MgNi2Al (Fm-3m) | r2SCAN meta-GGA | CIE L* 73 | a* 5 | b* (CIELAB color) 3 | C* (CIELAB color) 6
Sc2ZnB2 (No. 65) | r2SCAN meta-GGA | CIE L* 68 | a* -4 | b* (CIELAB color) -5 | C* (CIELAB color) 6
ZrNiSiP (No. 129) | r2SCAN meta-GGA | CIE L* 74 | a* 6 | b* (CIELAB color) 0.00 | C* (CIELAB color) 6
TbIr3B2 (No. 191) | r2SCAN meta-GGA | CIE L* 79 | b* (CIELAB color) 9 | C* (CIELAB color) 9
Hf2NiGe (No. 11) | r2SCAN meta-GGA | CIE L* 73 | a* 5 | b* (CIELAB color) 7 | C* (CIELAB color) 8
Ir2PdZn8 (No. 65) | r2SCAN meta-GGA | CIE L* 81 | a* 0.00 | b* (CIELAB color) 6 | C* (CIELAB color) 6
Tc2H (P-3m1) | r2SCAN meta-GGA | CIE L* 82 | a* 0.00 | b* (CIELAB color) -5 | C* (CIELAB color) 5
Rh2InGa2 (No. 127) | r2SCAN meta-GGA | CIE L* 76 | a* 1 | b* (CIELAB color) 1 | C* (CIELAB color) 1
SrRh3C (Pm-3m) | r2SCAN meta-GGA | CIE L* 82 | a* -3 | b* (CIELAB color) 6 | C* (CIELAB color) 6
Ta4NbRu3 (No. 123) | r2SCAN meta-GGA | CIE L* 83 | a* 0.00 | b* (CIELAB color) 2 | C* (CIELAB color) 2
Sc2RhAu6 (No. 12) | r2SCAN meta-GGA | CIE L* 79 | a* -3 | b* (CIELAB color) 5 | C* (CIELAB color) 5
Sr2IrC (No. 71) | r2SCAN+rVV10 | CIE L* 69 | a* 3 | b* (CIELAB color) 4 | C* (CIELAB color) 5
Sc2MnCo2 (Immm) | r2SCAN meta-GGA | CIE L* 79 | a* -2 | b* (CIELAB color) 2 | C* (CIELAB color) 2
NaRe2O2F6 (No. 12) | r2SCAN meta-GGA | CIE L* 68 | a* 0.00 | b* (CIELAB color) -2 | C* (CIELAB color) 2
Y3Bi2As (No. 164) | r2SCAN+rVV10 | CIE L* 70 | a* 1 | b* (CIELAB color) 2 | C* (CIELAB color) 2
Ag4SeF2 (No. 43) | r2SCAN meta-GGA | CIE L* 54 | a* 7 | b* (CIELAB color) 4 | C* (CIELAB color) 8